DFT results

Q: What does r2SCAN meta-GGA give for orthorhombic silver tantalum selenide (AgTaSe$_{3}$) (Cmcm)?
A: The occupation n_4d per Ag atom is 9.8, the silver 4d band centre (filled states only, Fermi level at zero) is -3.98 eV, the occupation n_5d per Ta atom is 3.7, the occupation n_4p per Se atom is 4.5 and the selenium 4p band centre (filled states only, Fermi level at zero) is -3.62 eV.

Q: What does r2SCAN meta-GGA give for tetragonal intermetallic Y$_{2}$ScPd$_{9}$ (P4/mmm)?
A: The occupation n_4d per Y atom is 2.0, the yttrium 4d band centre (filled states only, Fermi level at zero) is -2.78 eV, the occupation n_3d per Sc atom is 1.7, the scandium 3d band centre (filled states only, Fermi level at zero) is -2.56 eV, the occupation n_4d per Pd atom is 9.4 and the palladium 4d band centre (filled states only, Fermi level at zero) is -2.59 eV.

Task: estimate the r2SCAN+rVV10 result for triclinic C$_{13}$H$_{12}$Br$_{2}$N$_{4}$OPb (P$\bar{1}$).
Answer: occupation n_2p per O atom 4.6, DOS-weighted average of E − E$_{VBM}$ over occupied O 2p states -3.70 eV, occupation n_2p per N atom 3.4, DOS-weighted average of E − E$_{VBM}$ over occupied N 2p states -4.85 eV, occupation n_1s per H atom 0.7 and DOS-weighted average of E − E$_{VBM}$ over occupied H 1s states -6.18 eV

Q: What does r2SCAN meta-GGA give for orthorhombic ordered Sr$_{0.5}$Ca$_{0.5}$CdO$_{2}$ (Cmmm)?
A: The occupation n_4d per Cd atom is 10, the DOS-weighted average of E − E$_{VBM}$ over occupied Cd 4d states is -7.04 eV, the occupation n_2p per O atom is 5.3 and the DOS-weighted average of E − E$_{VBM}$ over occupied O 2p states is -1.62 eV.

Task: estimate the r2SCAN+rVV10 result for Ag3Te2S (Cmcm).
Answer: occupation n_3p per S atom 4.9 and sulfur 3p band centre (filled states only, Fermi level at zero) -3.05 eV

Task: estimate the r2SCAN+rVV10 result for Cs2Sc2PaS6 (C2/m).
Answer: occupation n_5p per Cs atom 6.0, DOS-weighted average of E − E$_{VBM}$ over occupied Cs 5p states -10.00 eV, occupation n_3d per Sc atom 1.6, occupation n_6d per Pa atom 2.4, occupation n_5f per Pa atom 1.8 and DOS-weighted average of E − E$_{VBM}$ over occupied Pa 5f states -1.41 eV

Task: estimate the r2SCAN+rVV10 result for triclinic rubidium silver rhenium bromide (RbAg$_{2}$ReBr$_{8}$) (P$\bar{1}$).
Answer: occupation n_4p per Rb atom 6.0, rubidium 4p band centre (filled states only, Fermi level at zero) -10.01 eV, occupation n_4d per Ag atom 9.8, silver 4d band centre (filled states only, Fermi level at zero) -2.81 eV, occupation n_5d per Re atom 5.2 and rhenium 5d band centre (filled states only, Fermi level at zero) -3.03 eV

Task: estimate the r2SCAN+U result for Sr2FeSnO6 (#123).
Answer: occupation n_2p per O atom 5.2 and oxygen 2p band centre (filled states only, Fermi level at zero) -2.62 eV

Task: estimate the r2SCAN meta-GGA result for trigonal intermetallic ZnGa$_{4}$Al$_{7}$ (P$\bar{3}$m1).
Answer: occupation n_3d per Zn atom 9.9, zinc 3d band centre (filled states only, Fermi level at zero) -7.95 eV, occupation n_4s per Ga atom 1.2, gallium 4s band centre (filled states only, Fermi level at zero) -5.58 eV, occupation n_4p per Ga atom 2.0 and gallium 4p band centre (filled states only, Fermi level at zero) -4.62 eV

Task: estimate the r2SCAN meta-GGA result for tetragonal ordered LaIr$_{2}$Sn$_{1.5}$Ge$_{0.5}$ (P$\bar{4}$m2).
Answer: occupation n_5d per La atom 2.1, lanthanum 5d band centre (filled states only, Fermi level at zero) -2.55 eV, occupation n_4f per La atom 0.2, lanthanum 4f band centre (filled states only, Fermi level at zero) -1.72 eV, occupation n_5d per Ir atom 8.2 and iridium 5d band centre (filled states only, Fermi level at zero) -2.60 eV

Q: What does r2SCAN meta-GGA give for monoclinic TiP$_{4}$O$_{12}$ (C2/c)?
A: The occupation n_3d per Ti atom is 1.9, the DOS-weighted average of E − E$_{VBM}$ over occupied Ti 3d states is -4.31 eV, the occupation n_3p per P atom is 1.1, the DOS-weighted average of E − E$_{VBM}$ over occupied P 3p states is -6.02 eV, the occupation n_2p per O atom is 5.0 and the DOS-weighted average of E − E$_{VBM}$ over occupied O 2p states is -3.26 eV.

Q: What does r2SCAN+rVV10 give for orthorhombic barium magnesium hafnium sulfide (Ba$_{2}$MgHfS$_{5}$) (Cmc2$_{1}$)?
A: The occupation n_5p per Ba atom is 6.0, the DOS-weighted average of E − E$_{VBM}$ over occupied Ba 5p states is -11.71 eV, the occupation n_5d per Hf atom is 2.5, the occupation n_3p per S atom is 5.1 and the DOS-weighted average of E − E$_{VBM}$ over occupied S 3p states is -1.71 eV.

Q: What does r2SCAN+U give for EuCrAmSnO6 (F-43m)?
A: The occupation n_5d per Eu atom is 0.9, the europium 5d band centre (filled states only, Fermi level at zero) is -4.32 eV, the occupation n_4f per Eu atom is 6.7, the europium 4f band centre (filled states only, Fermi level at zero) is -0.51 eV, the occupation n_3d per Cr atom is 4.1 and the chromium 3d band centre (filled states only, Fermi level at zero) is -3.17 eV.

Q: What does r2SCAN+U give for monoclinic barium chromate(V) (C2)?
A: The occupation n_5p per Ba atom is 5.9, the DOS-weighted average of E − E$_{VBM}$ over occupied Ba 5p states is -12.43 eV, the occupation n_3d per Cr atom is 3.9, the DOS-weighted average of E − E$_{VBM}$ over occupied Cr 3d states is -5.03 eV, the occupation n_2p per O atom is 4.9 and the DOS-weighted average of E − E$_{VBM}$ over occupied O 2p states is -4.01 eV.

Q: What does r2SCAN meta-GGA give for orthorhombic intermetallic Nd$_{3}$Ni$_{2}$Sn$_{7}$ (Cmmm)?
A: The occupation n_5p per Sn atom is 2.7 and the tin 5p band centre (filled states only, Fermi level at zero) is -3.09 eV.

Q: What does r2SCAN meta-GGA give for tetragonal intermetallic ScTiGa$_{2}$ (P4/mmm)?
A: The occupation n_4p per Ga atom is 2.4 and the gallium 4p band centre (filled states only, Fermi level at zero) is -2.91 eV.